Computed values

compound  symmetry  theory  result
triclinic AsI$_3$F$_6$  P-1, triclinic  r2SCAN+rVV10  principal component of the electric field gradient at the arsenic site -2.06 ×10²¹ V/m²; η$_Q$(As) 0.43; As NQCC (absolute value) 15.5 MHz; highest-frequency As NQR line 7.99 MHz
Li4Yb3Ge2N6  C2/m  DFT (r2SCAN)  principal component of the electric field gradient at the lithium site 0.19 ×10²¹ V/m²; η$_Q$(Li) 0.16; Li NQCC (absolute value) 0.185 MHz; highest-frequency Li NQR line 0.093 MHz; principal component of the electric field gradient at the germanium site -10.9 ×10²¹ V/m²; η$_Q$(Ge) 0.92
triclinic C$_{14}$H$_{14}$Cl$_2$FeN$_3$O$_3$  P-1, triclinic  r2SCAN+rVV10  principal component of the electric field gradient at the iron site -4.03 ×10²¹ V/m²; η$_Q$(Fe) 0.83
orthorhombic Ti$_2$TaC$_3$  Pnma, orthorhombic  DFT (r2SCAN)  principal component of the electric field gradient at the tantalum site 1.58 ×10²¹ V/m²; η$_Q$(Ta) 0.61; Ta NQCC (absolute value) 121 MHz; highest-frequency Ta NQR line 24.9 MHz
Y2Pd6B  R-3m  DFT (r2SCAN)  principal component of the electric field gradient at the boron site -0.46 ×10²¹ V/m²; η$_Q$(B) 0.00; B NQCC (absolute value) 0.450 MHz; highest-frequency B NQR line 0.225 MHz
NaUCl6  C2/m  r2SCAN+rVV10  principal component of the electric field gradient at the sodium site -0.35 ×10²¹ V/m²; η$_Q$(Na) 0.45; Na NQCC (absolute value) 0.872 MHz; highest-frequency Na NQR line 0.450 MHz
rhombohedral NaLuS$_2$ (sodium lutetium sulfide)  R-3m, rhombohedral  DFT (r2SCAN)  principal component of the electric field gradient at the sodium site -0.20 ×10²¹ V/m²; η$_Q$(Na) 0.00; Na NQCC (absolute value) 0.513 MHz; highest-frequency Na NQR line 0.256 MHz; principal component of the electric field gradient at the lutetium site 2.57 ×10²¹ V/m²; η$_Q$(Lu) 0.00
orthorhombic BaPdIn$_2$  Cmcm, orthorhombic  DFT (r2SCAN)  principal component of the electric field gradient at the barium site 9.93 ×10²¹ V/m²; η$_Q$(Ba) 0.56; Ba NQCC (absolute value) 56.6 MHz; highest-frequency Ba NQR line 29.8 MHz; principal component of the electric field gradient at the palladium site 7.67 ×10²¹ V/m²; η$_Q$(Pd) 0.17
cubic Hf$_6$Ni$_{16}$Ge$_7$  Fm-3m, cubic  DFT (r2SCAN)  principal component of the electric field gradient at the hafnium site 10.5 ×10²¹ V/m²; η$_Q$(Hf) 0.00; Hf NQCC (absolute value) 858 MHz; highest-frequency Hf NQR line 184 MHz
rhombohedral CaHfBi$_2$  R3m, rhombohedral  r2SCAN+rVV10  principal component of the electric field gradient at the calcium site -1.48 ×10²¹ V/m²; η$_Q$(Ca) 0.00; Ca NQCC (absolute value) 1.46 MHz; highest-frequency Ca NQR line 0.313 MHz; principal component of the electric field gradient at the hafnium site -7.70 ×10²¹ V/m²; η$_Q$(Hf) 0.00
monoclinic C$_{14}$H$_{20}$O$_3$S  C2, monoclinic  r2SCAN+rVV10  principal component of the electric field gradient at the sulfur site -1.60 ×10²¹ V/m²; η$_Q$(S) 0.22; S NQCC (absolute value) 2.69 MHz; highest-frequency S NQR line 1.36 MHz
tetragonal YAg$_2$Zn$_2$  I4/mmm, tetragonal  DFT (r2SCAN)  principal component of the electric field gradient at the yttrium site 3.64 ×10²¹ V/m²; η$_Q$(Y) 0.00; principal component of the electric field gradient at the silver site -4.14 ×10²¹ V/m²; η$_Q$(Ag) 0.00; principal component of the electric field gradient at the zinc site -1.61 ×10²¹ V/m²; η$_Q$(Zn) 0.00
Nb4Ir5Ga  Pmmm  DFT (r2SCAN)  principal component of the electric field gradient at the gallium site 5.95 ×10²¹ V/m²; η$_Q$(Ga) 0.45; Ga NQCC (absolute value) 24.6 MHz; highest-frequency Ga NQR line 12.7 MHz
hexagonal SrZrNi$_2$As$_2$  P6$_3$/mmc, hexagonal  DFT (r2SCAN)  principal component of the electric field gradient at the arsenic site -1.11 ×10²¹ V/m²; η$_Q$(As) 0.00; As NQCC (absolute value) 8.32 MHz; highest-frequency As NQR line 4.16 MHz
monoclinic ZnSc$_2$(SeO$_3$)$_4$  Pc, monoclinic  DFT (r2SCAN)  principal component of the electric field gradient at the zinc site 3.87 ×10²¹ V/m²; η$_Q$(Zn) 0.30; Zn NQCC (absolute value) 11.4 MHz; highest-frequency Zn NQR line 3.37 MHz
hexagonal Sr$_2$AgAuBi$_2$  P-6m2, hexagonal  r2SCAN+rVV10  principal component of the electric field gradient at the strontium site 0.48 ×10²¹ V/m²; η$_Q$(Sr) 0.00; Sr NQCC (absolute value) 3.56 MHz; highest-frequency Sr NQR line 0.593 MHz; principal component of the electric field gradient at the silver site 14.1 ×10²¹ V/m²; η$_Q$(Ag) 0.00
monoclinic BaCdSn$_2$F$_8$  P2/m, monoclinic  r2SCAN+rVV10  principal component of the electric field gradient at the barium site 8.57 ×10²¹ V/m²; η$_Q$(Ba) 0.75; Ba NQCC (absolute value) 48.9 MHz; highest-frequency Ba NQR line 26.6 MHz; principal component of the electric field gradient at the cadmium site -17.1 ×10²¹ V/m²; η$_Q$(Cd) 0.51
tetragonal PtS (platinum(II) sulfide)  P4$_2$/m, tetragonal  DFT (r2SCAN)  principal component of the electric field gradient at the sulfur site -3.55 ×10²¹ V/m²; η$_Q$(S) 0.07; S NQCC (absolute value) 5.96 MHz; highest-frequency S NQR line 2.98 MHz
tetragonal Sr$_2$Ni$_3$IrAs$_4$  P-4m2, tetragonal  DFT (r2SCAN)  principal component of the electric field gradient at the strontium site 0.94 ×10²¹ V/m²; η$_Q$(Sr) 0.08; Sr NQCC (absolute value) 6.90 MHz; highest-frequency Sr NQR line 1.15 MHz
monoclinic AgSbS$_2$ (silver antimony sulfide)  P2/c, monoclinic  DFT (r2SCAN)  principal component of the electric field gradient at the silver site 2.96 ×10²¹ V/m²; η$_Q$(Ag) 0.29; principal component of the electric field gradient at the antimony site -22.4 ×10²¹ V/m²; η$_Q$(Sb) 0.63; Sb NQCC (absolute value) 294 MHz; highest-frequency Sb NQR line 82.6 MHz
rhombohedral La$_7$NBr$_{12}$  R-3, rhombohedral  r2SCAN+rVV10  principal component of the electric field gradient at the nitrogen site -0.56 ×10²¹ V/m²; η$_Q$(N) 0.00; N NQCC (absolute value) 0.279 MHz; highest-frequency N NQR line 0.209 MHz
tetragonal La$_2$NiPd$_3$Ga$_4$  P-4m2, tetragonal  DFT (r2SCAN)  principal component of the electric field gradient at the lanthanum site -2.00 ×10²¹ V/m²; η$_Q$(La) 0.96; La NQCC (absolute value) 9.98 MHz; highest-frequency La NQR line 1.93 MHz; principal component of the electric field gradient at the nickel site 1.85 ×10²¹ V/m²; η$_Q$(Ni) 0.00
Cu4AgZn2  Immm  DFT (r2SCAN)  principal component of the electric field gradient at the silver site 5.57 ×10²¹ V/m²; η$_Q$(Ag) 0.70; principal component of the electric field gradient at the zinc site 3.63 ×10²¹ V/m²; η$_Q$(Zn) 0.39; Zn NQCC (absolute value) 10.7 MHz; highest-frequency Zn NQR line 3.12 MHz
orthorhombic Hf$_2$ZrZnN  Cmcm, orthorhombic  DFT (r2SCAN)  principal component of the electric field gradient at the nitrogen site 0.45 ×10²¹ V/m²; η$_Q$(N) 0.89; N NQCC (absolute value) 0.221 MHz; highest-frequency N NQR line 0.215 MHz
monoclinic BiMgTaO$_5$  P2$_1$/c, monoclinic  DFT (r2SCAN)  principal component of the electric field gradient at the bismuth site -61.1 ×10²¹ V/m²; η$_Q$(Bi) 0.46; Bi NQCC (absolute value) 623 MHz; highest-frequency Bi NQR line 102 MHz; principal component of the electric field gradient at the magnesium site -0.91 ×10²¹ V/m²; η$_Q$(Mg) 0.87
orthorhombic WMo$_2$NiB$_3$  Cmcm, orthorhombic  DFT (r2SCAN)  principal component of the electric field gradient at the tungsten site 7.51 ×10²¹ V/m²; η$_Q$(W) 0.01; principal component of the electric field gradient at the molybdenum site -1.78 ×10²¹ V/m²; η$_Q$(Mo) 0.26; Mo NQCC (absolute value) 0.949 MHz; highest-frequency Mo NQR line 0.281 MHz
trigonal La$_2$Pd$_4$GaAl  P-3m1, trigonal  DFT (r2SCAN)  principal component of the electric field gradient at the lanthanum site -9.81 ×10²¹ V/m²; η$_Q$(La) 0.00; La NQCC (absolute value) 48.9 MHz; highest-frequency La NQR line 10.5 MHz; principal component of the electric field gradient at the gallium site 9.95 ×10²¹ V/m²; η$_Q$(Ga) 0.00
monoclinic NiCu$_2$  C2/m, monoclinic  DFT (r2SCAN)  principal component of the electric field gradient at the nickel site -3.20 ×10²¹ V/m²; η$_Q$(Ni) 0.11; Ni NQCC (absolute value) 12.5 MHz; highest-frequency Ni NQR line 6.28 MHz
triclinic BaSrLaWO$_6$  P-1, triclinic  r2SCAN+U  principal component of the electric field gradient at the barium site 5.82 ×10²¹ V/m²; η$_Q$(Ba) 0.94; Ba NQCC (absolute value) 33.2 MHz; highest-frequency Ba NQR line 18.9 MHz; principal component of the electric field gradient at the strontium site -7.01 ×10²¹ V/m²; η$_Q$(Sr) 0.21
Mn3Pd2Au3  P-62m  DFT (r2SCAN)  principal component of the electric field gradient at the manganese site -2.97 ×10²¹ V/m²; η$_Q$(Mn) 0.45; Mn NQCC (absolute value) 23.7 MHz; highest-frequency Mn NQR line 6.86 MHz; principal component of the electric field gradient at the palladium site -1.34 ×10²¹ V/m²; η$_Q$(Pd) 0.85
cubic Ba$_2$CdReO$_6$  Fm-3m, cubic  DFT (r2SCAN)  principal component of the electric field gradient at the oxygen site 4.16 ×10²¹ V/m²; η$_Q$(O) 0.57; O NQCC (absolute value) 2.57 MHz; highest-frequency O NQR line 0.732 MHz
orthorhombic Rb$_2$CoFeSe$_4$  Fddd, orthorhombic  r2SCAN+rVV10  principal component of the electric field gradient at the rubidium site 1.93 ×10²¹ V/m²; η$_Q$(Rb) 0.38; Rb NQCC (absolute value) 6.21 MHz; highest-frequency Rb NQR line 3.18 MHz; principal component of the electric field gradient at the cobalt site 2.80 ×10²¹ V/m²; η$_Q$(Co) 0.46